First-principles data

HSE06+D3(BJ) predicts that CH7N7O4 (Pc, monoclinic) (remark: doubtful: the cell isn't fully relaxed) has an electron effective mass of 6.24 electron masses.

r2SCAN gives BaGa2S2Te2 (Cccm, orthorhombic) an electron effective mass of 0.42 electron masses.

r2SCAN+rVV10 predicts that BaAg2TiF8 (P2/m, monoclinic) has an electron effective mass of 3.96 electron masses.

r2SCAN predicts that AcPa2NpO8 (I-4m2) has an electron effective mass of 2.80 electron masses.

WC predicts that RbInSbH (P3m1, trigonal) has an electron effective mass of 0.06 electron masses.

LDA predicts that Cu3In2RhO6 (C2/m) has an electron effective mass of 0.61 electron masses.

r2SCAN+rVV10 predicts that CaSn2I6 (R-3m, rhombohedral) has an electron effective mass of 0.41 electron masses.

PBEsol predicts that MnSnF6 (P-1, triclinic) has an electron effective mass of 0.63 electron masses.

r2SCAN+rVV10 predicts that K3NpSb2Te6 (C2/m, monoclinic) has an electron effective mass of 0.66 electron masses.

r2SCAN predicts that Ba2Ga(OH)7 (C2/c, monoclinic) has an electron effective mass of 0.45 electron masses.

r2SCAN+rVV10 gives C12H11ClN2O (P2_1, monoclinic) an electron effective mass of 32.00 electron masses.

r2SCAN+rVV10 predicts that B4NP2As (Pm) (remark: doubtful) has an electron effective mass of 0.50 electron masses.

PBEsol predicts that Zr4Fe2Pd2Bi3Sb (C2, monoclinic) has an electron effective mass of 0.90 electron masses.

PBEsol predicts that GaVO4 (I-4, tetragonal) has an electron effective mass of 2.35 electron masses.

r2SCAN gives RuSbO4 (P2_1/c, monoclinic) an electron effective mass of 3.20 electron masses.

rev-vdW-DF2 predicts that Ga5Al3TeSe7 (P3m1, trigonal) has an electron effective mass of 0.13 electron masses.

LDA predicts that Cs2NaAlBr3F3 (Fmm2) has an electron effective mass of 0.59 electron masses.

r2SCAN gives K3SiH7 (P4/mbm, tetragonal) (remark: doubtful) an electron effective mass of 1.09 electron masses.

HSE06 predicts that CsAuSe2 (P4/mbm, tetragonal) (under 1 GPa) has an electron effective mass of 0.51 electron masses.

r2SCAN gives Ag6ClF5 (C2/m, monoclinic) an electron effective mass of 0.39 electron masses.

r2SCAN gives CuGa2AsS2 (I-4m2, tetragonal) an electron effective mass of 0.13 electron masses.

r2SCAN+rVV10 gives C5H5N5O2 (P-1) an electron effective mass of 11.00 electron masses.

r2SCAN+D3(BJ) gives C11H8BrN3O (P-1, triclinic) (under 3 GPa) (remark: doubtful) an electron effective mass of 2.36 electron masses.

r2SCAN+rVV10 predicts that MgCu2HfTe4 (I-42m, tetragonal) has an electron effective mass of 0.44 electron masses.